Computed values

α-diniobium carbide (Pnma, no. 62) by r2SCAN+D4 -> volume of the conventional unit cell 168.0 Å³, number of formula units Z 4